NbFeRhGa (space group F-43m) by r²SCAN => volume of the conventional unit cell 227.7 Å³, number of formula units Z 4
Mg2HgZnTe4 (space group I-4) by r²SCAN+rVV10 => conventional cell volume 517.0 Å³, number of formula units Z 2, volume per atom 32.31 Å³